| Compound | Method | Remark | High-frequency dielectric constant | Static relative permittivity |
|---|---|---|---|---|
| amorphous 95.3SiO2-4.7B2O3 (mol%) | r²SCAN+rVV10 | a learned potential made the glass; the cells have voids | 2.14 | 3.75 |
| amorphous 70.8ZnO-12.4Ga2O3-16.9SiO2 (mol%) | r²SCAN+rVV10 | a learned potential made the glass | 3.48 | 10.8 |
| amorphous SiO1.24N0.507 | r²SCAN+rVV10 | a learned potential made the glass; the cells have voids | 2.60 | 4.87 |
| amorphous 67HfO2-27SiO2-6TiO2 (mol%) | r²SCAN+rVV10 | a learned potential made the glass | 3.72 | 13.9 |
| amorphous Hf74Al19Si7 oxide | r²SCAN+rVV10 | a learned potential made the glass | 4.04 | 18.0 |
| amorphous 58B2O3-42Al2O3 (mol%) | r²SCAN+rVV10 | a learned potential made the glass | 2.43 | 5.46 |
| amorphous Si0.93Ca0.07O1.452N0.319 | r²SCAN+rVV10 | a learned potential made the glass | 2.50 | 5.19 |
| amorphous In80Ga20 oxide | r²SCAN+rVV10 | a learned potential made the glass | 4.36 | 18.7 |
| amorphous Si0.65Sr0.2B0.15O0.74N0.656 | r²SCAN+rVV10 | a learned potential made the glass | 3.05 | 7.95 |
| amorphous 48.9SiO2-23.7Nb2O5-20.1Ta2O5-7.2PbO (mol%) | r²SCAN+rVV10 | a learned potential made the glass | 3.56 | 13.2 |
| amorphous 78HfO2-22Lu2O3 (mol%) | r²SCAN+rVV10 | a learned potential made the glass | 4.21 | 19.4 |
| amorphous 41.7In2O3-25Ga2O3-33.3GeO2 (mol%) | r²SCAN+rVV10 | a learned potential made the glass | 3.97 | 13.6 |
| amorphous Nb78La8Ta8Si6 oxide | r²SCAN+rVV10 | a learned potential made the glass | 4.29 | 21.7 |
| amorphous Ge26Se43Te31 | r²SCAN+rVV10 | a learned potential made the glass | 8.80 | 12.9 |
| amorphous Ge25Sb17Se44Te14 | r²SCAN+rVV10 | a learned potential made the glass | 10.7 | 22.8 |
| amorphous 81SiO2-19B2O3 (mol%) | r²SCAN+rVV10 | a learned potential made the glass | 2.15 | 3.66 |
| amorphous 70SnO2-30GeO2 (mol%) | r²SCAN+rVV10 | a learned potential made the glass | 3.91 | 13.5 |
| amorphous 78.7HfO2-14.9TiO2-6.4La2O3 (mol%) | r²SCAN+rVV10 | a learned potential made the glass | 4.47 | 22.4 |
| amorphous 63HfO2-37SiO2 (mol%) | r²SCAN+rVV10 | a learned potential made the glass | 3.52 | 13.0 |
| amorphous Sb26Ge20S49Se5 | r²SCAN+rVV10 | a learned potential made the glass | 8.23 | 19.7 |
| amorphous 69.5Al2O3-22SrO-8.5ZrO2 (mol%) | r²SCAN+rVV10 | a learned potential made the glass | 2.93 | 10.7 |
| amorphous 95.3ZrO2-4.7Ta2O5 (mol%) | r²SCAN+rVV10 | a learned potential made the glass | 4.79 | 25.2 |
| amorphous 54Ta2O5-20.6SiO2-20.6TiO2-4.8Ga2O3 (mol%) | r²SCAN+rVV10 | a learned potential made the glass | 3.93 | 16.4 |
| amorphous 48.1Ta2O5-51.9HfO2 (mol%) | r²SCAN+rVV10 | a learned potential made the glass | 4.18 | 17.1 |
| amorphous Hf0.8Zr0.11Mg0.09O1.057N0.569 | r²SCAN+rVV10 | a learned potential made the glass | 5.42 | 25.4 |
| amorphous 60SiO2-40BaO (mol%) | r²SCAN+rVV10 | a learned potential made the glass | 2.72 | 9.58 |
| amorphous Si79P21 oxide | r²SCAN+rVV10 | a learned potential made the glass | 2.22 | 4.29 |
| amorphous Hf0.87Si0.13O1.797N0.135 | r²SCAN+rVV10 | a learned potential made the glass | 4.37 | 19.2 |
| amorphous Si0.57Al0.26Zr0.11B0.06O0.826N0.676 | r²SCAN+rVV10 | a learned potential made the glass | 3.43 | 8.64 |
| amorphous Si74N17O9 at 2.383 g/cm³ | r²SCAN+rVV10 | a learned potential made the glass | 11.8 | 14.8 |